{"compound": "zirconium chromium silicide Zr2Cr3Si5", "space_group": "P-4m2, no. 115", "method": "r²SCAN", "ΔE_f [eV per atom]": -0.3}
{"compound": "alpha-BaCr2O7 (010) surface", "system": "terminated by 2 O, with 2 O and Cr2O2 beneath, from the bulk band edges", "method": "r²SCAN", "E_vac − E_VBM [eV]": 8.6}